First-principles data

ScHf2InC (P4/mmm) by r²SCAN -> electrons per atom (filled shells, In 5p) 2.6, band centre from the Fermi level (filled shells, In 5p) -2.57 eV, electrons per atom (filled shells, C 2p) 3.4, band centre from the Fermi level (filled shells, C 2p) -3.64 eV
Ti2MnCoRh2Ga2 (P-4m2) by r²SCAN -> electrons per atom (filled shells, Ti 3d) 2.9, band centre from the Fermi level (filled shells, Ti 3d) -2.41 eV, electrons per atom (filled shells, Mn 3d) 5.6, band centre from the Fermi level (filled shells, Mn 3d) -3.03 eV, electrons per atom (filled shells, Co 3d) 7.8, band centre from the Fermi level (filled shells, Co 3d) -2.32 eV
K7Ta(SO4)6 (R-3) by r²SCAN -> electrons per atom (filled shells, K 3p) 6.0, band centre from the valence band top (filled shells, K 3p) -10.73 eV, electrons per atom (filled shells, Ta 5d) 2.4, band centre from the valence band top (filled shells, Ta 5d) -4.96 eV, electrons per atom (filled shells, S 3p) 1.2, band centre from the valence band top (filled shells, S 3p) -5.73 eV
GaAgY3 (Cmcm) by r²SCAN -> electrons per atom (filled shells, Ga 4p) 2.7, band centre from the Fermi level (filled shells, Ga 4p) -1.74 eV
BiAu3Ba6 (P21/m) by r²SCAN -> electrons per atom (filled shells, Bi 6p) 4.9, band centre from the Fermi level (filled shells, Bi 6p) -1.78 eV
K4H3Cl (Cmmm) by r2SCAN+rVV10 -> electrons per atom (filled shells, K 3p) 6.0, band centre from the valence band top (filled shells, K 3p) -12.93 eV, electrons per atom (filled shells, H 1s) 1.6, band centre from the valence band top (filled shells, H 1s) -0.35 eV, electrons per atom (filled shells, Cl 3p) 5.8, band centre from the valence band top (filled shells, Cl 3p) -2.73 eV
La6RuIrAu2 (P21/c) by r²SCAN -> electrons per atom (filled shells, La 5d) 2.1, band centre from the Fermi level (filled shells, La 5d) -2.00 eV, electrons per atom (filled shells, La 4f) 0.2, band centre from the Fermi level (filled shells, La 4f) -1.95 eV, electrons per atom (filled shells, Ru 4d) 7.4, band centre from the Fermi level (filled shells, Ru 4d) -2.14 eV
PuCa4H10 (R-3m) by r²SCAN -> electrons per atom (filled shells, Pu 6d) 2.2, band centre from the Fermi level (filled shells, Pu 6d) -3.40 eV, electrons per atom (filled shells, Pu 5f) 5.4, band centre from the Fermi level (filled shells, Pu 5f) -0.96 eV, electrons per atom (filled shells, H 1s) 1.5, band centre from the Fermi level (filled shells, H 1s) -3.84 eV
MgIn5Ga (P4/mmm) by r²SCAN -> electrons per atom (filled shells, In 5s) 1.2, band centre from the Fermi level (filled shells, In 5s) -4.94 eV, electrons per atom (filled shells, In 5p) 2.0, band centre from the Fermi level (filled shells, In 5p) -3.44 eV, electrons per atom (filled shells, Ga 4s) 1.2, band centre from the Fermi level (filled shells, Ga 4s) -5.71 eV
Bi6HfO8(PO4)2 (C2) by r²SCAN -> electrons per atom (filled shells, P 3p) 1.1, band centre from the valence band top (filled shells, P 3p) -5.06 eV, electrons per atom (filled shells, O 2p) 5.0, band centre from the valence band top (filled shells, O 2p) -2.57 eV
NaSrAmWO6 (Cm) by r²SCAN -> electrons per atom (filled shells, O 2p) 4.9, band centre from the valence band top (filled shells, O 2p) -3.45 eV
Zr6Ba2O13 (C2/m) by r²SCAN -> electrons per atom (filled shells, Ba 5p) 5.9, band centre from the Fermi level (filled shells, Ba 5p) -14.99 eV, electrons per atom (filled shells, Zr 4d) 2.0, band centre from the Fermi level (filled shells, Zr 4d) -6.52 eV, electrons per atom (filled shells, O 2p) 5.0, band centre from the Fermi level (filled shells, O 2p) -6.21 eV